DFT results

Within PBEsol, Co4Hf3Zn2Zr (C2) (remark: doubtful: it relaxed to a cell whose proportions differ from the given one's by over 8%) is found to have a cell volume V of 299.7 Å³, a number of atoms in the cell of 20 and a volume per atom of 14.98 Å³.
hcp Tl was studied in PBE, where its volume of the conventional unit cell equals 63.24 Å³, its number of atoms in the cell equals 2 and its volume per atom equals 31.62 Å³.
FeO4Sb (Cmm2) was studied in r²SCAN+U, where its unit cell volume (36 atoms) equals 400.0 Å³.
Within r²SCAN, Al2HgO4 (C2/m) is found to have a cell volume (14 atoms) of 152.3 Å³.
Within r²SCAN, AgCa4N2Ti (Amm2) is found to have a cell volume (Z = 2) of 349.2 Å³.
Ni3Ga2Sb4 (P-3m1) was studied in r²SCAN+rVV10, where its cell volume equals 1421 Å³, its number of atoms in the cell equals 72 and its volume per atom equals 19.73 Å³.
CSn (R-3m) was studied in LDA, where its volume of the conventional unit cell (hexagonal axes, Z = 6) equals 188.9 Å³ and its volume per atom equals 15.74 Å³.
TaTiZn4 (Pmmm) was studied in PBEsol, where its unit cell volume equals 88.30 Å³, its number of formula units Z equals 1 and its volume per atom equals 14.72 Å³.
LaO4P (I4_1/a) was studied in rMS-RPBEl, where its unit cell volume equals 303.7 Å³ and its number of atoms in the cell equals 24.
Within HSE12s+SOC, GeLi2Se3 (Imm2) is found to have a cell volume V of 281.8 Å³ and a number of atoms in the cell of 12.
Within PBEsol, MnO8Rh2Te (P2/m) (remark: doubtful) is found to have a cell volume of 125.4 Å³, a number of atoms in the cell of 12 and a volume per atom of 10.45 Å³.
Within HSE06, Ca4S3Se (P4/mmm) is found to have a unit cell volume (8 atoms) of 191.3 Å³ and a volume per atom of 23.92 Å³.
AuCrTe4 (P2/m) was studied in r²SCAN+rVV10, where its cell volume V (Z = 1) equals 166.1 Å³.
Ca3Mn4O12Sr (Pm) was studied in r²SCAN+U, where its unit cell volume equals 209.8 Å³ and its number of formula units Z equals 1.
MgCu2SnSSe3 (Cm) was studied in r²SCAN, where its unit cell volume equals 369.7 Å³ and its number of atoms in the cell equals 16.
Cu2InSi (P21/m) was studied in r²SCAN, where its unit cell volume (Z = 2) equals 125.4 Å³.
Pd4Se (P-42_1c) was studied in r²SCAN, where its conventional cell volume (Z = 2) equals 158.3 Å³ and its volume per atom equals 15.83 Å³.
NaPF6 (Ia-3) was studied in r²SCAN0, where its cell volume equals 723.8 Å³ and its number of atoms in the cell equals 64.
Ir2Mg8Ni (C2/m) was studied in r²SCAN, where its unit cell volume (22 atoms) equals 383.2 Å³.
Within r²SCAN, rock-salt YSe (Fm-3m) is found to have a unit cell volume (Z = 4) of 191.0 Å³.
B2 HgLa was studied in r²SCAN, where its cell volume equals 59.38 Å³, its number of atoms in the cell equals 2 and its volume per atom equals 29.69 Å³.
Nd2BiO2 (I4/mmm) was studied in r²SCAN, where its cell volume (Z = 2) equals 224.6 Å³ and its volume per atom equals 22.46 Å³.
Ga2Te5 (I4/m) was studied in PBEsol, where its unit-cell volume equals 419.0 Å³ and its number of formula units Z equals 2.
Co9MoTa2 (R-3m) was studied in EAM (force field), where its cell volume V (hexagonal axes) equals 439.8 Å³ and its number of atoms in the cell equals 36.